## SiO2/Si(111) abrupt interface with Al substituted for Si, 1.95 x 10^14 cm^-2
HSE results
remark: a nearly equal site gives another shift; this method puts another site lower; energies inside the insulator are largely the cost of charging the slab; a lone dopant may differ; an idealized interface; this method failed its lab check
relative energy E_rel on an interior Si lattice site (main interface site taken as zero): 0.64 eV
energy change on moving the impurity from the main interface site to a substitutional site in the first silicon atomic layer: -0.07 eV
substitutional site energy on the Si site at the interface, relative to the main interface site: 0.00 eV

## WBr3Cl in P-1
r²SCAN+U+rVV10 results
mean W spin moment together with the spin it induces in its surroundings: 2 μ_B